We ran r²SCAN on interfacial In occupying Al or Ga lattice sites in the Al$_{0.5}$Ga$_{0.5}$As/GaAs(001) heterostructure (0.78×10¹⁴ cm⁻²) and found that its energy of segregation to the interface from within GaAs is -0.05 eV, its energy of segregation to the interface from within Al$_{0.5}$Ga$_{0.5}$As is 0.02 eV and its shift in band alignment of Al$_{0.5}$Ga$_{0.5}$As with respect to GaAs is 0.00 eV.

When lanthanum substitution for nickel at the NiSi(101)/Si(111) interface (1.95×10¹⁴ cm⁻²) is calculated with HSE (remark: another sort of site lies lower; a lone dopant may differ; an idealized interface; the same calculation in r2SCAN failed its lab check), the energy of segregation to the interface from within NiSi is -3.88 eV and the ΔΦ$_{Bn}$ (doped − undoped) is -0.34 eV.

When C49-TiSi$_2$(010) contact to Si$_{0.5}$Ge$_{0.5}$(001) with interstitial Cl at the interface (1.62×10¹⁴ cm⁻²) is calculated with HSE (remark: a lone dopant may differ; an idealized interface; the same calculation in r2SCAN failed its lab check), the energy of segregation to the interface from within Si$_{0.5}$Ge$_{0.5}$ is -2.99 eV, the dopant energy at the interface minus that in bulk C49-TiSi$_2$ is -6.82 eV, the dopant partitioning energy, C49-TiSi$_2$ relative to Si$_{0.5}$Ge$_{0.5}$ is 3.83 eV and the ΔΦ$_{Bn}$ (doped − undoped) is 0.20 eV.

When antimony replacing germanium or silicon at the interface of Si$_{0.5}$Ge$_{0.5}$ grown on (001)-oriented germanium (1.55×10¹⁴ cm⁻²) is calculated with HSE (remark: the alloy is an ordered stand-in), the segregation energy relative to bulk germanium is -0.12 eV, the energy of segregation to the interface from within Si$_{0.5}$Ge$_{0.5}$ is 0.07 eV and the partitioning energy (bulk Si$_{0.5}$Ge$_{0.5}$ minus bulk Ge) is -0.19 eV.